{"compound": "BaSc2O4", "space_group": "Fd-3m", "method": "r²SCAN", "bulk-to-shear modulus ratio": 3.98, "longitudinal wave velocity [km s⁻¹]": 6.15, "transverse wave speed cT [km s⁻¹]": 2.67, "Debye sound velocity vD [km s⁻¹]": 3.01, "T_Debye [K]": 364, "minimum lattice contribution to the thermal conductivity [W m⁻¹ K⁻¹]": 1.0}
{"compound": "YVF6", "space_group": "Fm-3m", "method": "r2SCAN+U and HSE06", "vibrational frequency with the highest IR intensity [cm-1]": 495, "intensity of the strongest IR band [km/mol]": 2760, "IR intensity summed over all modes [km/mol]": 3399, "wavenumber of the highest-lying longitudinal polar phonon [cm-1]": 655}